Calculated properties

Crystal & Symmetry & Method & Electron-phonon coupling constant λ \\
\hline
Ti4Mo2ZnGe & P4/mmm, tetragonal & linear response in PBEsol & 0.29 \\
CuGeP2 & P-4m2, tetragonal & linear response in PBEsol & 0.31 \\
Ag5AlO2 & P-3m1, trigonal & linear response in PBEsol & 0.12 \\
CaIr2Si2 & I4/mmm, tetragonal & linear response in PBEsol & 0.21 \\
TiNb4MoSn2 & P-4m2, tetragonal & linear response in PBEsol & 1.52 \\
Cu2As & P4/nmm, tetragonal & linear response in PBEsol & 0.43 \\
PtTeSe & P3m1, trigonal & linear response in PBEsol & 0.30 \\
Zr2CO & R-3m, rhombohedral & linear response in PBEsol & 0.46 \\